According to DFT-PBEsol, ordered InTe<sub>0.5</sub>S<sub>0.5</sub> [Pmn2<sub>1</sub>] (-1.2% strain applied along the [001] axis) has a maximum distance from In to its first-shell neighbors of 2.861 Å and an average lateral strain of 0.736 %.